DFT results

| crystal | space group | theory | result |
|---|---|---|---|
| K2AgP4O12 | Cc | r²SCAN | unit cell volume 1098 Å³; number of formula units Z 4; volume per atom 14.45 Å³ |
| GaB4N5 | I-4m2 | r²SCAN | unit cell volume (Z = 2) 136.4 Å³; volume per atom 6.820 Å³ |
| In3GaAl4Sb3As5 | Pm | HSE | unit cell volume 435.0 Å³; number of atoms in the cell 16; volume per atom 27.19 Å³ |
| Ca3RhCu | Pmmn | r²SCAN | unit cell volume (Z = 2) 253.7 Å³ |
| Sn2GeTe6 | R-3 | vdW-DF-C09 | unit cell volume (hexagonal axes) 806.0 Å³; number of formula units Z 3; volume per atom 29.85 Å³ |
| CuIr | P-6m2 | GGA-PBEsol | unit cell volume 26.09 Å³; number of atoms in the cell 2; volume per atom 13.04 Å³ |
| W2CuNi | Pmm2 | SevenNet-l3i5 (machine-learned potential) | unit cell volume (Z = 1) 55.26 Å³; volume per atom 13.82 Å³ |
| cubic AlP | - | r²SCAN | unit cell volume (8 atoms) 163.9 Å³ |
| EuPtTiTe5 | Cmc21 | r²SCAN | unit cell volume 919.4 Å³; number of formula units Z 4 |
| RaPbSe2 | R-3m | GGA-PBEsol | unit cell volume (hexagonal axes) 398.3 Å³; number of atoms in the cell 12 |
| Th3Ni3Sb4 | I-43d | r2SCAN+rVV10 | unit cell volume (Z = 4) 878.8 Å³; volume per atom 21.97 Å³ |
| BaCaN4 | C2 | GGA-PBEsol | unit cell volume 180.4 Å³; number of atoms in the cell 12 |
| FeHfTe | F-43m | GGA-PBE | unit cell volume 222.6 Å³; number of atoms in the cell 12 |
| Ca2N2Br | C2/c | GGA-PBEsol | unit cell volume (20 atoms) 350.6 Å³ |
| SrGa2In2 | Imm2 | GGA-PBE | unit cell volume 260.0 Å³; number of atoms in the cell 10 |
| dhcp La | P63/mmc | GGA-PBEsol | unit cell volume (4 atoms) 135.8 Å³; volume per atom 33.94 Å³ |
| TaNbS2Se2 | C2/m | PBE+D3(BJ) | unit cell volume 244.4 Å³; number of atoms in the cell 12 |
| full-Heusler Fe2VSi | - | r²SCAN | unit cell volume 178.4 Å³; number of formula units Z 4; volume per atom 11.15 Å³ |
| HfAuAg2 | I4/mmm | PET-OMat-S (machine-learned potential) | unit cell volume 146.3 Å³; number of atoms in the cell 8 |
| YWN3 | Ama2 | r²SCAN | unit cell volume 240.8 Å³; number of atoms in the cell 20; volume per atom 12.04 Å³ |
| Fe3Co3Ga2 | Pmmm | r²SCAN | unit cell volume (Z = 1) 93.92 Å³; volume per atom 11.74 Å³ |
| Ba2V4Te3O18 | C2/c | r²SCAN | unit cell volume 1652 Å³; number of formula units Z 4 |
| HfVO4 | P21/c | GGA-PBE | unit cell volume (12 atoms) 136.3 Å³; volume per atom 11.36 Å³ |
| WNi | Pmma | HSEsol+SOC | unit cell volume 50.76 Å³; number of formula units Z 2 |